| Crystal | Symmetry | Theory | Result |
|---|---|---|---|
| HfNbCN | P3m1 | PBEsol | volume of the unit cell 44.92 Å³; number of formula units Z 1 |
| monoclinic copper gallium oxide (CuGa2O4) | #11 | r2SCAN+U+rVV10 | unit-cell volume (Z = 2) 144.9 Å³; volume per atom 10.35 Å³ |
| K2Ga2IBr5 | P1 | LDA | conventional cell volume 302.8 Å³; number of formula units Z 1 |
| InGaMgO4 | R3m | LDA | cell volume (hexagonal axes, 21 atoms) 241.4 Å³; volume per atom 11.49 Å³ |
| Mg3Ir2CdSi2 | Cm | MACE-MPA-0 (machine-learned potential) | volume of the conventional unit cell (16 atoms) 270.5 Å³; volume per atom 16.91 Å³ |
| tetragonal ordered Pt3Si0.75Ge0.25 | #111 | r2SCAN | volume of the conventional unit cell 238.0 Å³; number of atoms in the cell 16; volume per atom 14.87 Å³ |
| La8Sb3As3 | C2 | r2SCAN+rVV10 | unit cell volume 842.0 Å³; number of formula units Z 2 |
| rhombohedral Bi2Se3 | - | PET-OMat-S+D3(BJ) (machine-learned potential) | unit cell volume (hexagonal axes, 15 atoms) 425.2 Å³; volume per atom 28.35 Å³ |
| Cs2Li2OIBr | I4mm | r2SCAN+D3(BJ)-ATM | unit cell volume (Z = 2) 396.4 Å³ |
| monoclinic potassium thallium actinium oxide (K3Tl2AcO6) | #12 | r2SCAN | unit cell volume 413.5 Å³; number of atoms in the cell 24; volume per atom 17.23 Å³ |
| orthorhombic CMo2N3Zr2 | #44 | PBEsol | unit cell volume 178.5 Å³; number of atoms in the cell 16; volume per atom 11.16 Å³ |
| orthorhombic AsHf2Si5Ti | #59 | r2SCAN | unit-cell volume 290.0 Å³; number of atoms in the cell 18; volume per atom 16.11 Å³ |